Within r2SCAN, monoclinic HfTi2VO8 (Cm, no. 8) is found to have a unit cell volume (24 atoms) of 299.0 Å³.
Within r2SCAN, Ba2Si2Te (I-42d) is found to have a unit-cell volume of 1598 Å³ and a number of formula units Z of 8.
tetragonal K2SrTa2O7 (I4/mmm, no. 139) was studied in r²SCAN+rVV10, where its unit cell volume equals 340.8 Å³ and its number of atoms in the cell equals 24.
Fe2GeO4 (I41/a) was studied in r²SCAN+U, where its conventional cell volume (28 atoms) equals 300.2 Å³.
Within r²SCAN+rVV10, orthorhombic BiGeRuO7 (C2221, no. 20) is found to have a unit cell volume (Z = 8) of 1053 Å³ and a volume per atom of 13.16 Å³.
Within r2SCAN, tetragonal Ba2Pd4InGe3 (P-4m2, no. 115) is found to have a unit-cell volume of 218.1 Å³, a number of atoms in the cell of 10 and a volume per atom of 21.81 Å³.
Within r2SCAN, monoclinic LaSc3O6 (Pc, no. 7) is found to have a unit cell volume (Z = 8) of 1002 Å³.
L21 ZrPd2In was studied in PBEsol, where its unit-cell volume equals 278.8 Å³ and its number of atoms in the cell equals 16.
epsilon-Mn4N was studied in MACE-MPA-0 (machine-learned potential), where its conventional cell volume equals 52.13 Å³ and its number of formula units Z equals 1.
Within B3LYP, BaV2O6·H2O (P212121) (remark: it relaxed far from the starting structure) is found to have a volume of the unit cell (Z = 4) of 709.0 Å³.
trigonal Co6Ir (P-3m1, no. 164) was studied in r2SCAN, where its unit cell volume (28 atoms) equals 318.9 Å³ and its volume per atom equals 11.39 Å³.
CaAu2Si (Cmcm) was studied in r2SCAN, where its unit cell volume (16 atoms) equals 333.6 Å³ and its volume per atom equals 20.85 Å³.
triclinic C22H16N2O2 (P-1, no. 2) was studied in r²SCAN+rVV10, where its volume of the unit cell (42 atoms) equals 366.2 Å³.
NiBiTe (Pmn21) was studied in r2SCAN, where its volume of the conventional unit cell (6 atoms) equals 140.0 Å³ and its volume per atom equals 23.33 Å³.
Within rev-vdW-DF2, monoclinic Hf3S3Se2Te (Cm, no. 8) is found to have a unit cell volume of 437.5 Å³ and a number of atoms in the cell of 18.
Within HSEsol, Al32Sb16AsP15 (I-4) is found to have a unit-cell volume (128 atoms) of 3092 Å³.
Within vdW-DF-cx, infinite-layer CaCuO2 is found to have a cell volume of 46.71 Å³ and a number of formula units Z of 1.
hexagonal BaAg2 (P6/mmm, no. 191) was studied in r2SCAN, where its volume of the conventional unit cell equals 89.00 Å³ and its number of formula units Z equals 1.
triclinic La10Mg4Sn5O30 (P-1, no. 2) was studied in r2SCAN, where its unit-cell volume (49 atoms) equals 651.2 Å³ and its volume per atom equals 13.29 Å³.
Within r2SCAN, La3SiN4F (Pnma) is found to have a conventional cell volume of 530.6 Å³ and a number of atoms in the cell of 36.
Within PET-OMAD-S (machine-learned potential), orthorhombic Y3ScAs3S (Amm2, no. 38) is found to have a cell volume V of 351.8 Å³, a number of atoms in the cell of 16 and a volume per atom of 21.99 Å³.
Within SevenNet-l3i5+D3(BJ) (machine-learned potential), orthorhombic Mg3ZnO4 (Cmmm, no. 65) is found to have a unit cell volume (16 atoms) of 151.9 Å³ and a volume per atom of 9.493 Å³.
Within r2SCAN, tetragonal Nb2MoPt (P4/mmm, no. 123) is found to have a cell volume (4 atoms) of 66.85 Å³ and a volume per atom of 16.71 Å³.
Within PBEsol, orthorhombic Co4SiGe (Pmn21, no. 31) is found to have a conventional cell volume of 128.0 Å³ and a number of formula units Z of 2.
Within SevenNet-0 (machine-learned potential), rhombohedral Pt5Ni3 (R-3m, no. 166) is found to have a unit-cell volume (hexagonal axes) of 336.8 Å³ and a number of formula units Z of 3.
Within PET-MAD-S 1.6 (machine-learned potential), tetragonal SrLa2S2F4 (I4/mmm, no. 139) is found to have a cell volume (Z = 2) of 325.8 Å³.
trigonal FrKNaBi (P-3m1, no. 164) was studied in r²SCAN+D3(BJ)+SOC, where its cell volume V (Z = 2) equals 352.5 Å³ and its volume per atom equals 44.07 Å³.
trigonal Cd3Zn3S2Te4 (P3m1, no. 156) was studied in LDA, where its cell volume V (Z = 1) equals 319.0 Å³.
Within PBEsol, monoclinic Al4InGaP4As2 (Cm, no. 8) is found to have a unit cell volume (Z = 2) of 527.4 Å³.
Within r²SCAN+SOC, La2Zn5Ga3 (P-4m2) is found to have a unit cell volume (10 atoms) of 195.0 Å³.
cubic Sr4Po3S (Pm-3m, no. 221) was studied in r2SCAN, where its cell volume V equals 299.1 Å³ and its number of formula units Z equals 1.
hexagonal TaV2C2P (P63/mmc, no. 194) was studied in r2SCAN, where its cell volume (12 atoms) equals 133.4 Å³.